Calculated properties

[r2SCAN meta-GGA] tetragonal EuGaN (space group P4/nmm): average volume per atom = 16.9 Å³ per atom
[r2SCAN meta-GGA] Sc6SiAs2S3 (space group C2/m): average volume per atom = 19.2 Å³ per atom
[r2SCAN meta-GGA] cubic TiRhCoTl (space group F4̄3m): average volume per atom = 15.4 Å³ per atom
[r2SCAN meta-GGA] monoclinic Ag₃InCl₂F₆ (space group C2/m): average volume per atom = 16.8 Å³ per atom
[DFT (PBEsol)] rhombohedral RbReCl₆ (space group R3̄), +1% isotropic strain within the (101̄0) plane: average volume per atom = 26.5 Å³ per atom
[r2SCAN+rVV10] CrAl8 (space group I4/mmm): average volume per atom = 15.5 Å³ per atom
[SevenNet-0 (machine-learned potential)] BaTaO3 (space group Pm-3m): average volume per atom = 14.2 Å³ per atom
[r2SCAN meta-GGA] orthorhombic K₃PdHS₂O₆Cl₂ (space group Cmc2₁): average volume per atom = 18.4 Å³ per atom